{"formula": "Ba₂FMnO₃", "sg": "P4/nmm", "xc": "r2SCAN+U", "heat capacity at constant volume (50 K) [J/(mol K)]": 35.0, "heat capacity at constant volume (100 K) [J/(mol K)]": 84.7, "heat capacity at constant volume (200 K) [J/(mol K)]": 135.8, "heat capacity at constant volume (298 K) [J/(mol K)]": 154.7, "heat capacity at constant volume (600 K) [J/(mol K)]": 169.4, "heat capacity at constant volume (1000 K) [J/(mol K)]": 172.9}
{"formula": "H₄MgRb₂", "sg": "Pnma", "xc": "r²SCAN", "heat capacity at constant volume (50 K) [J/(mol K)]": 46.9, "heat capacity at constant volume (100 K) [J/(mol K)]": 72.1, "heat capacity at constant volume (200 K) [J/(mol K)]": 99.4, "heat capacity at constant volume (298 K) [J/(mol K)]": 117.6, "heat capacity at constant volume (600 K) [J/(mol K)]": 148.4, "heat capacity at constant volume (1000 K) [J/(mol K)]": 163.1}
{"formula": "monoclinic Na3YCl6", "sg": "P21/c", "xc": "r2SCAN+rVV10", "heat capacity at constant volume (50 K) [J/(mol K)]": 93, "heat capacity at constant volume (100 K) [J/(mol K)]": 172, "heat capacity at constant volume (200 K) [J/(mol K)]": 224, "heat capacity at constant volume (298 K) [J/(mol K)]": 237, "heat capacity at constant volume (600 K) [J/(mol K)]": 246, "heat capacity at constant volume (1000 K) [J/(mol K)]": 248}
{"formula": "F₅Fe₃O", "sg": "C2/m", "xc": "r2SCAN+U", "heat capacity at constant volume (50 K) [J/(mol K)]": 27.9, "heat capacity at constant volume (100 K) [J/(mol K)]": 87.3, "heat capacity at constant volume (200 K) [J/(mol K)]": 159.3, "heat capacity at constant volume (298 K) [J/(mol K)]": 189.0, "heat capacity at constant volume (600 K) [J/(mol K)]": 214.2, "heat capacity at constant volume (1000 K) [J/(mol K)]": 220.5}
{"formula": "FeO₄RhZn", "sg": "Imma", "xc": "r2SCAN+U", "heat capacity at constant volume (50 K) [J/(mol K)]": 15.4, "heat capacity at constant volume (100 K) [J/(mol K)]": 48.3, "heat capacity at constant volume (200 K) [J/(mol K)]": 102.2, "heat capacity at constant volume (298 K) [J/(mol K)]": 132.3, "heat capacity at constant volume (600 K) [J/(mol K)]": 161.7, "heat capacity at constant volume (1000 K) [J/(mol K)]": 170.1}
{"formula": "AgAuO₄Y₂", "sg": "P6̄m2", "xc": "r²SCAN", "heat capacity at constant volume (50 K) [J/(mol K)]": 50.4, "heat capacity at constant volume (100 K) [J/(mol K)]": 87.2, "heat capacity at constant volume (200 K) [J/(mol K)]": 139.2, "heat capacity at constant volume (298 K) [J/(mol K)]": 165.6, "heat capacity at constant volume (600 K) [J/(mol K)]": 189.6, "heat capacity at constant volume (1000 K) [J/(mol K)]": 196.0}
{"formula": "As₂BaGe₂", "sg": "P4₂mc", "xc": "r2SCAN+rVV10", "heat capacity at constant volume (50 K) [J/(mol K)]": 48.5, "heat capacity at constant volume (100 K) [J/(mol K)]": 86.0, "heat capacity at constant volume (200 K) [J/(mol K)]": 111.5, "heat capacity at constant volume (298 K) [J/(mol K)]": 118.5, "heat capacity at constant volume (600 K) [J/(mol K)]": 123.0, "heat capacity at constant volume (1000 K) [J/(mol K)]": 124.0}
{"formula": "La2SF4", "sg": "R-3m", "xc": "r²SCAN", "heat capacity at constant volume (50 K) [J/(mol K)]": 35.7, "heat capacity at constant volume (100 K) [J/(mol K)]": 87.5, "heat capacity at constant volume (200 K) [J/(mol K)]": 139.3, "heat capacity at constant volume (298 K) [J/(mol K)]": 156.8, "heat capacity at constant volume (600 K) [J/(mol K)]": 170.1, "heat capacity at constant volume (1000 K) [J/(mol K)]": 172.9}
{"formula": "AlGaP₂", "sg": "P4̄m2", "xc": "r²SCAN", "heat capacity at constant volume (50 K) [J/(mol K)]": 14.4, "heat capacity at constant volume (100 K) [J/(mol K)]": 37.6, "heat capacity at constant volume (200 K) [J/(mol K)]": 70.4, "heat capacity at constant volume (298 K) [J/(mol K)]": 84.0, "heat capacity at constant volume (600 K) [J/(mol K)]": 95.6, "heat capacity at constant volume (1000 K) [J/(mol K)]": 98.0}
{"formula": "HoVO4", "sg": "I41/a", "xc": "r²SCAN", "heat capacity at constant volume (50 K) [J/(mol K)]": 16.2, "heat capacity at constant volume (100 K) [J/(mol K)]": 46.8, "heat capacity at constant volume (200 K) [J/(mol K)]": 88.2, "heat capacity at constant volume (298 K) [J/(mol K)]": 110.4, "heat capacity at constant volume (600 K) [J/(mol K)]": 136.2, "heat capacity at constant volume (1000 K) [J/(mol K)]": 144.6}
{"formula": "AlKS₄Si", "sg": "I4̄", "xc": "r2SCAN+rVV10", "heat capacity at constant volume (50 K) [J/(mol K)]": 39.9, "heat capacity at constant volume (100 K) [J/(mol K)]": 80.5, "heat capacity at constant volume (200 K) [J/(mol K)]": 127.4, "heat capacity at constant volume (298 K) [J/(mol K)]": 148.4, "heat capacity at constant volume (600 K) [J/(mol K)]": 167.3, "heat capacity at constant volume (1000 K) [J/(mol K)]": 171.5}
{"formula": "HfMgMnSe₄", "sg": "Imma", "xc": "r²SCAN", "heat capacity at constant volume (50 K) [J/(mol K)]": 64.4, "heat capacity at constant volume (100 K) [J/(mol K)]": 121.1, "heat capacity at constant volume (200 K) [J/(mol K)]": 156.8, "heat capacity at constant volume (298 K) [J/(mol K)]": 165.9, "heat capacity at constant volume (600 K) [J/(mol K)]": 172.2, "heat capacity at constant volume (1000 K) [J/(mol K)]": 173.6}
{"formula": "As₂Mg₄O", "sg": "I4/mmm", "xc": "r²SCAN", "heat capacity at constant volume (50 K) [J/(mol K)]": 33.6, "heat capacity at constant volume (100 K) [J/(mol K)]": 87.5, "heat capacity at constant volume (200 K) [J/(mol K)]": 137.2, "heat capacity at constant volume (298 K) [J/(mol K)]": 154.7, "heat capacity at constant volume (600 K) [J/(mol K)]": 169.4, "heat capacity at constant volume (1000 K) [J/(mol K)]": 172.9}
{"formula": "Ge₃Si", "sg": "P4̄m2", "xc": "r²SCAN", "heat capacity at constant volume (50 K) [J/(mol K)]": 21.2, "heat capacity at constant volume (100 K) [J/(mol K)]": 48.8, "heat capacity at constant volume (200 K) [J/(mol K)]": 78.4, "heat capacity at constant volume (298 K) [J/(mol K)]": 88.8, "heat capacity at constant volume (600 K) [J/(mol K)]": 96.8, "heat capacity at constant volume (1000 K) [J/(mol K)]": 98.8}
{"formula": "manganese aluminate (MnAl2O4)", "sg": "Imma", "xc": "r2SCAN+U", "heat capacity at constant volume (50 K) [J/(mol K)]": 7.0, "heat capacity at constant volume (100 K) [J/(mol K)]": 32.9, "heat capacity at constant volume (200 K) [J/(mol K)]": 88.9, "heat capacity at constant volume (298 K) [J/(mol K)]": 122.5, "heat capacity at constant volume (600 K) [J/(mol K)]": 158.2, "heat capacity at constant volume (1000 K) [J/(mol K)]": 168.7, "lab value": "MnAl2O4 (Fd-3m): heat capacity = 124.63 J/(mol K) (298 K)"}
{"formula": "CsFe2S3", "sg": "Cmcm", "xc": "r2SCAN+rVV10", "heat capacity at constant volume (50 K) [J/(mol K)]": 46.2, "heat capacity at constant volume (100 K) [J/(mol K)]": 84.0, "heat capacity at constant volume (200 K) [J/(mol K)]": 121.8, "heat capacity at constant volume (298 K) [J/(mol K)]": 135.6, "heat capacity at constant volume (600 K) [J/(mol K)]": 145.8, "heat capacity at constant volume (1000 K) [J/(mol K)]": 148.2}